Computed values

Compound, Symmetry, Case, Method, Remark, Result
zinc-blende GaAs, F-43m, -, r2SCANh, -, net magnetization 0.0 μ_B/atom
a-Hf18.18Si18.18O45.45N18.18, -, "F dopant on a N site (FN), mean over sites, Fermi level at the valence band's top, against F2 molecules and N2 molecules", HSE06, this method failed its lab check in oxides; a learned potential made the glass, "ΔHf of the defect, charge state +2 -6.55 eV; ΔHf of the defect, charge state +1 -3.55 eV; ΔHf of the defect, charge state 0 -1.11 eV"
hexagonal CoHfP, P-62m, on the lattice of NbCoP, PBEsol, doubtful, phonon-limited in-plane resistivity ρab at 300 K 89.94 micro-ohm cm; c-axis ρe-ph at 300 K 95.52 micro-ohm cm; total EPC strength λ 0.299; electron mean free path (EMFP) at 300 K 3.086 nm
MAB phase AlMn2B2, -, "(110) slab, terminated by half a layer of Al, with B beneath", r2SCAN, -, "surface relaxation Δz of the outer Al atoms (relative to the slab center, outward positive) -0.12 Å"
tetragonal TaTiN, P4/nmm, rich: N, r2SCAN, -, surface energy of the most stable facet and termination in the N-rich limit 1.36 J/m^2; WF of the most easily formed facet in its most stable termination at the nitrogen-rich chemical potential limit 2.47 eV
orthorhombic W2C(010) covered by hexagonal TaB2(0001), -, -, r2SCAN+rVV10, -, interfacial work of separation 5.68 J/m^2; d_min (film–substrate) 2.16 Å; interfacial contact potential 0.173 eV
MgCaGeO4 olivine, -, at 600 K, r2SCAN, -, "κph 3.4 W m⁻¹ K⁻¹; isotopically pure lattice thermal conductivity 3.5 W m⁻¹ K⁻¹; polycrystalline lattice thermal conductivity (100 nm grain size) 2.8 W m⁻¹ K⁻¹; phonon thermal diffusivity 1.2 mm²/s; CV 2.98 MJ/(m³ K); anharmonic linewidth/frequency (heat-capacity-weighted, %) 3.8"
Ge3Si, P21/m, +2% biaxial strain in the (001) plane, CHGNet 0.3.0 (machine-learned potential), -, energy relative to the unstrained structure 1.816 meV/atom; mean in-plane stress σ∥ (positive = tensile) 0.671 GPa
trigonal CdHgS2, P3m1, -, r2SCAN+rVV10, -, G-modulus 14 GPa; Young's modulus of elasticity 40 GPa
trigonal AlGa2Ni2, P-3m1, "(11-20) slab, 6.0 Å film", PBEsol, -, workfunction 4.8 eV
trigonal Mo3HfO8, P3m1, -, r2SCAN, -, bulk elastic modulus 205 GPa
LuBiO3, C2/c, "(111) surface, ending in half a plane of O over Bi", r2SCAN, -, occupied surface-state energy relative to the VBM 0.13 eV; tensile surface stress τ averaged over in-plane directions 0.5 N/m
cubic Ar(111) covered by fluorite-type PrH2(111), -, -, r2SCAN+rVV10, this method failed a lab check: work of separation, interfacial work of separation 0.13 J/m^2
monoclinic NiCrO4·H2O, C2/c, (010) slab, r2SCAN+U, -, E_surf 0.6 J/m^2
hexagonal SnFe3Nb2, P63/mmc, -, r2SCAN, -, real relative permittivity (n² − k²) at 633 nm 3.3; ε″(633 nm) 23
tetragonal VNa2RbS4, I-42m, -, r2SCAN+rVV10, -, DOS effective mass md* of the conduction band 1.3 m_0; effective conduction band density of states (300 K) 3.7e+19 per cm³; energy distance from the lowest conduction band to the next 0.09 eV; effective mass of holes 1.9 m_0; valence-band density-of-states effective mass 4.1 m_0; VB effective density of states at 300 K 2.1e+20 per cm³